Simulation summary

* BaLa8Ir4 in C2/m: r2SCAN shortest La–Ir bond length 2.88 Å, shortest Ba–La bond length 4.27 Å
* Y2MnTe4 in Fd-3m: r2SCAN+rVV10 shortest Mn–Te bond length 2.73 Å, shortest Y–Te bond length 3.07 Å
* Sc2PtAg in Fm-3m: r2SCAN shortest Sc–Ag bond length 2.89 Å, shortest Sc–Pt bond length 2.89 Å
* EuSn(PO4)2 in C2/m: r2SCAN shortest P–O bond length 1.51 Å, shortest Sn–O bond length 2.00 Å, shortest Eu–O bond length 2.57 Å
* ordered K1.5Na0.5NpO3 in C2/c: r2SCAN shortest Np–O bond length 2.27 Å, shortest Na–O bond length 2.53 Å, shortest K–O bond length 2.64 Å
* BaAg2SiSe3S in Cm: r2SCAN+rVV10 shortest Si–S bond length 2.12 Å, shortest Si–Se bond length 2.27 Å, shortest Ag–S bond length 2.60 Å, shortest Ba–S bond length 3.31 Å
* Mn2Zn11 in I-43m: r2SCAN shortest Mn–Zn bond length 2.61 Å, nearest-neighbour Zn–Zn distance 2.62 Å
* Zr3Ni4Sb2As2 in I-42m: r2SCAN shortest Zr–Ni bond length 2.50 Å, shortest Ni–Sb bond length 2.53 Å, shortest Ni–As bond length 2.54 Å
* Rb2CuScCl6 in Fm-3m: r2SCAN+rVV10 shortest Sc–Cl bond length 2.48 Å, shortest Cu–Cl bond length 2.50 Å, shortest Rb–Cl bond length 3.52 Å
* Ga2Al in Cmmm: r2SCAN shortest Ga–Al bond length 2.84 Å, nearest-neighbour Ga–Ga distance 2.84 Å
* LaBiCu2O2Se2 in P4mm: r2SCAN shortest Bi–O bond length 2.31 Å, shortest La–O bond length 2.40 Å, shortest Cu–Se bond length 2.47 Å
* TlCuHfTe2Se in Cmcm: r2SCAN+rVV10 shortest Cu–Se bond length 2.44 Å, shortest Cu–Te bond length 2.57 Å, shortest Hf–Se bond length 2.73 Å, shortest Tl–Se bond length 3.32 Å
* Ti6V7 in R-3m: r2SCAN nearest-neighbour Ti–Ti distance 2.40 Å, nearest-neighbour V–V distance 2.44 Å, shortest Ti–V bond length 2.83 Å
* Ta3W in R-3m: r2SCAN nearest-neighbour Ta–Ta distance 2.82 Å, shortest Ta–W bond length 2.82 Å
* Mg6RhBi2 in P-62m: r2SCAN shortest Mg–Rh bond length 2.71 Å, shortest Mg–Bi bond length 2.97 Å
* CaYCo4 in F-43m: r2SCAN nearest-neighbour Co–Co distance 2.53 Å, shortest Ca–Co bond length 2.98 Å, shortest Y–Co bond length 2.98 Å
* CoNi9Sb2 in P4/mmm: r2SCAN shortest Co–Ni bond length 2.46 Å, nearest-neighbour Ni–Ni distance 2.46 Å, shortest Ni–Sb bond length 2.58 Å
* C13H9NO3 in P-1: r2SCAN+rVV10 shortest C–H bond length 1.07 Å, nearest-neighbour C–C distance 1.20 Å, shortest C–O bond length 1.20 Å, shortest C–N bond length 1.37 Å
* Ag5Au2In in Pbam: r2SCAN shortest Ag–Au bond length 2.89 Å, shortest Au–In bond length 2.90 Å, nearest-neighbour Ag–Ag distance 2.91 Å
* Ir3Se8 in R-3: r2SCAN nearest-neighbour Se–Se distance 2.46 Å, shortest Ir–Se bond length 2.49 Å
* Nb14WGa in P4/mmm: r2SCAN shortest Nb–W bond length 2.81 Å, nearest-neighbour Nb–Nb distance 2.82 Å, shortest Nb–Ga bond length 2.87 Å
* Ba2OI2 in Ibam: r2SCAN+rVV10 shortest Ba–O bond length 2.51 Å, shortest Ba–I bond length 3.59 Å
* NbMoAs4 in Cm: r2SCAN nearest-neighbour As–As distance 2.47 Å, shortest Mo–As bond length 2.59 Å, shortest Nb–As bond length 2.66 Å
* Rb2BeF4 in Pnma: r2SCAN shortest Be–F bond length 1.55 Å, shortest Rb–F bond length 2.78 Å
* La2PtSe in R-3m: r2SCAN+rVV10 shortest La–Pt bond length 2.96 Å, shortest La–Se bond length 3.14 Å
* CaAgCuF6 in P-1: r2SCAN+U shortest Cu–F bond length 1.89 Å, shortest Ag–F bond length 2.06 Å, shortest Ca–F bond length 2.23 Å
* Ca3SiH2 in Cmcm: r2SCAN shortest Ca–H bond length 2.21 Å, shortest Ca–Si bond length 3.16 Å
* Pt3AlSi5 in C2/c: r2SCAN shortest Pt–Si bond length 2.48 Å, shortest Pt–Al bond length 2.52 Å
* Pd3CuAl4 in P4/mmm: r2SCAN shortest Cu–Al bond length 2.59 Å, shortest Pd–Al bond length 2.61 Å
* Y4SnSb2 in I-42d: r2SCAN+rVV10 shortest Y–Sb bond length 3.07 Å, shortest Y–Sn bond length 3.07 Å
* K2TlInCl6 in R3: r2SCAN+rVV10 shortest In–Cl bond length 2.52 Å, shortest Tl–Cl bond length 3.03 Å, shortest K–Cl bond length 3.07 Å
* Sr2Ca6Mn8O23 in Pmm2: r2SCAN+U shortest Mn–O bond length 1.83 Å, shortest Ca–O bond length 2.39 Å, shortest Sr–O bond length 2.47 Å